DFT results

NbCo3Al2 [P4/mmm] was studied in r2SCAN, where its volume equals 12.1 Å³/atom.

SrCaIr2O6 [Amm2] (1 + 1 superlattice) was studied in PBEsol, where its volume equals 11.6 Å³/atom.